Computed values

Q: What does r²SCAN give for TiNiSi4 (Amm2)?
A: The volume of the conventional unit cell is 158.9 Å³ and the number of formula units Z is 2.

Q: What does r²SCAN give for Nb7S8 (P3m1)?
A: The unit cell volume (Z = 1) is 253.8 Å³.

Task: estimate the r²SCAN result for Cl2 Cu3 Se2 (P2/m).
Answer: unit-cell volume (Z = 1) 140.1 Å³

Task: estimate the GGA-PBEsol result for Ca2 Cu1 N1 Rh1 (P4/mmm).
Answer: conventional cell volume (Z = 1) 90.20 Å³

Q: What does rev-vdW-DF2 give for Cl1 N2 O1 (R$\bar{3}$m)?
A: The unit cell volume (hexagonal axes) is 316.2 Å³ and the number of atoms in the cell is 24.

Task: estimate the r²SCAN result for Li2 Pd1 S1 (F$\bar{4}$3m).
Answer: conventional cell volume (Z = 4) 211.8 Å³

Q: What does r²SCAN+U+rVV10 give for Cl5 Cs2 Mn1 (P4/mmm)?
A: The cell volume V is 258.7 Å³ and the number of atoms in the cell is 8.

Q: What does r²SCAN+U give for TlCuO (P4/nmm)?
A: The volume of the conventional unit cell is 477.8 Å³ and the number of formula units Z is 8.

Task: estimate the r²SCAN+U+rVV10 result for Mn1 O7 Ru1 S1 (P$\bar{1}$).
Answer: cell volume V 276.0 Å³ and number of atoms in the cell 20

Task: estimate the r²SCAN result for O4 Ru1 W1 (P$\bar{4}$2$_1$m).
Answer: volume of the conventional unit cell 132.2 Å³, number of atoms in the cell 12 and volume per atom 11.02 Å³

Q: What does PET-OMat-S (machine-learned potential) give for Sn4SbAs2 (P1)?
A: The volume of the unit cell (14 atoms) is 441.0 Å³.

Q: What does r²SCAN give for Cd1 Ga1 Sm1 (P$\bar{6}$2m)?
A: The volume of the conventional unit cell (9 atoms) is 206.0 Å³.